{"compound": "Zr2Fe3Ge", "space_group": "P6_3/mmc", "method": "r2SCAN+DMFT at 600 K with a fixed double counting", "magnetic-ion contribution to the states at the poorer edge of the DMFT gap (0 if there is no gap or a wide band sets it) [%]": 0.00}